Simulation summary

Fe₂Mo in P6₃/mmc, #194 by PBEsol (remark: doubtful) -> spin polarisation near the Fermi level 9.72 %, largest spin moment on one atom 1.020 μB
Rh6In2N in Fm-3m by r2SCAN (remark: metallic, and in good metals electrons carry most of the heat) -> bulk over shear modulus 2.55, longitudinal sound speed 5.49 km/s, transverse sound speed 2.79 km/s, mean sound speed 3.12 km/s, Debye temperature 384 K, minimum lattice thermal conductivity 1.1 W/(m K)
SrCu2SbAs in P4/nmm, 121Sb Mössbauer spectrum by r2SCAN -> isomer shift against InSb (Sb) 1.63 mm/s, quadrupole coupling (Sb) -0.39 mm/s, field gradient Vzz (Sb) 0.89 ×10²¹ V/m², field gradient's asymmetry (Sb) 0.00
Fe2P-type Pt₂Ge by r2SCAN -> states at the Fermi level 0.19 per eV per atom
CuMg2AlSe4 in I-42m, Se vacancy by r2SCAN with HSE06 band edges -> zero phonon line (electron capture at charge +2) 1.53 eV, relaxation energy (electron capture at charge +2) 1.17 eV, mean phonon energy (electron capture at charge +2) 14 meV, lower bound on the Huang Rhys factor (electron capture at charge +2) 81.6, classical barrier to nonradiative capture (electron capture at charge +2) 0.03 eV
Cs₂Li₄AsSb in Pmm2, #25 by HSE06 -> volume 29.4 Å³ per atom
C₁₉H₁₁Cl₂N₃O₂S in P1̄, #2 by r2SCAN+rVV10 -> mean Bader charge (C) 0.22 e, mean Bader charge (H) 0.13 e, mean Bader charge (O) -1.22 e, mean Bader charge (N) -1.00 e, mean Bader charge (S) 0.17 e, mean Bader charge (Cl) -0.22 e
CaRh₂Ga₃ in P6/mmm, #191 by r2SCAN -> energy of formation -0.72 eV per atom
Mg4Nb2O9 in P-3c1, at 300 K by r2SCAN -> cubic forces at classical thermal displacements percent of harmonic 15, four phonon percent of heat carrying phonons scattering 5, tunnelling percent of conductivity 8
K₂Te₂O₅ (potassium ditellurite) in P2₁/c, #14 by r2SCAN with spin–orbit coupling -> valence spin splitting 0.00 meV, valence spin splitting coefficient α 0.00 eV Å, conduction spin splitting 0.00 meV, conduction spin splitting coefficient α 0.00 eV Å
Y6ScS8 in Fm-3m by r2SCAN -> wavelength (dip in reflectance) 450 nm, reflectance (dip in reflectance) 4 %
ordered BaSe₁.₅S₀.₅ in P1, #1 by r2SCAN+rVV10 and r2SCAN -> hole Frohlich coupling 2.89, hole polaron binding 54 meV, hole polaron mass 2.8 m_e, mean longitudinal polar phonon 18 meV
Pt₄Sb in I4/m, #87 by PET-MAD-S 1.6 (machine-learned potential) (remark: without LO-TO splitting) -> top optical phonon 145 cm⁻¹
Al₂O₃ (aluminum oxide) in C2/m, #12, mobile electrons by HSE06 with spin–orbit coupling -> highest power factor over relaxation time (300 K) 2.6 ×10¹⁰ W/(m K² s), highest power factor over relaxation time (600 K) 7.1 ×10¹⁰ W/(m K² s), highest power factor over relaxation time (900 K) 12 ×10¹⁰ W/(m K² s)
Ni₂CuAl in R3̄m, #166, substitutional Si on the Al site, 25% Si by PBEsol -> lattice constant a 2.584 Å, lattice constant c 47.48 Å, mean distance from the doped site to its 12 nearest neighbours 2.497 Å, change in volume per atom -0.908 %
Cd4ZnSeTe4 in I-4m2, -1.5% biaxial strain in the (001) plane by r2SCAN -> calculated smallest direct gap 1.071 eV
L12 AuCu3 in Pm-3m, Cd substituting for Cu, 1 in 24 by LDA (remark: doubtful) -> density of states within about 0.4 eV of the Fermi level 0.277 states/eV per atom
Sc₅Mg₄Co₂ in Pbam, #55 by r2SCAN -> energy of formation -0.09 eV per atom
Ca₄PdAu₃ in Pmm2, #25 by r2SCAN -> states at Fermi level with spin-orbit coupling 0.45 per eV per atom
SrTeO3 in P21/c, holes by HSE06 with spin–orbit coupling -> Seebeck coefficient at 300 K (doping 1e+18 per cm³) 752 μV/K, Seebeck coefficient at 300 K (doping 1e+19 per cm³) 554 μV/K, Seebeck coefficient at 300 K (doping 1e+20 per cm³) 356 μV/K, Seebeck coefficient at 300 K (doping 1e+21 per cm³) 164 μV/K
MnSe₂O₅ in C2/c, #15 by r2SCAN+U -> isochoric specific heat at 298 K 0.531 J/(g K)
Rb₂NaCrCl₆ in Fm3̄m, #225 by r2SCAN+U+rVV10 -> mean field temperature 2.9 K, Curie Weiss temperature -8.7 K, magnon bandwidth 0.99 meV, fastest magnon speed 0.76 km/s
Zn₂TiF₈ in C2/m, #12 by r2SCAN -> mean Bader charge (Zn) 1.55 e, mean Bader charge (Ti) 2.56 e, mean Bader charge (F) -0.71 e
Ni₃Si₄ in R3̄m, #166, (101̄1) slab, 9.3 Å film by r2SCAN+rVV10 (remark: doubtful: it includes the strain energy of another functional's geometry) -> surface energy 1.77 J/m²
Ba₃ScTi₂O₉ in P3̄m1, #164 by r2SCAN -> electrons per atom (filled shells, O 2p) 5.1, band centre from the Fermi level (filled shells, O 2p) -1.83 eV
Ba₅Ge₂Si in I4/mcm, #140 by r2SCAN -> interband ε2 (0.5 eV) 7.8, interband ε2 (0.75 eV) 11, interband ε2 (1 eV) 15, interband ε2 (1.25 eV) 12, interband ε2 (1.5 eV) 13, interband ε2 (2 eV) 15
YAlN₂ in Pna2₁, #33, (010) slab, 14.0 Å film by optB88-vdW -> surface electron affinity 2.09 eV
Mg₆PdGa₃ in P2₁/m, #11 by r2SCAN -> mean Bader basin volume (Mg) 7.2 Å³, mean Bader basin volume (Pd) 37.2 Å³, mean Bader basin volume (Ga) 34.8 Å³
Pd4B in I41/amd by r2SCAN -> interband ε2 (3 eV) 9.4, interband ε2 (5 eV) 6.2
BaAs2 in P21/c by r2SCAN+rVV10 shifted to the HSE06 gap -> calculated onset above band gap 0.40 eV, onset of direct absorption at 10 per μm 1.72 eV, direct absorption at 589 nm 19 per μm, efficiency of an ideal solar cell 0.5 μm thick by direct absorption 22.6 %
TcF₆ (technetium hexafluoride) in Pnma, #62 by r2SCAN+rVV10 -> energy of formation -2.18 eV per atom
PbLaS2F in P4/nmm by HSE06 -> density 5.863 g/cm³, mean distance to the nearest neighbour 2.650 Å, lattice constant a 4.105 Å, lattice constant c 14.43 Å, mean distance from the Pb site to its 4 nearest neighbours 2.542 Å